Boltzmann transport at a constant relaxation time (r²SCAN's bands fitted to HSE06's, with spin-orbit coupling) gives SnHgCuAgTe4 [I-4] a Seebeck coefficient at room temperature and an electron concentration of 10²⁰ cm⁻³ in the constant relaxation time approximation of -44 uV/K, a hole m*_cond at p = 10²⁰ cm⁻³ and 300 K of 0.46 m_e, a Seebeck coefficient at room temperature and a hole concentration of 10²⁰ cm⁻³ in the constant relaxation time approximation of 83 uV/K, a peak σS² along the most favorable axis relative to σS² along the least favorable axis at equal n-type doping (300 K) of 1.2, a p-type PF_best/PF_worst at room temperature and the optimal doping for the best axis of 1.1 and a Fermi surface complexity factor at room temperature for an electron concentration of 10²⁰ cm⁻³ of 2.1.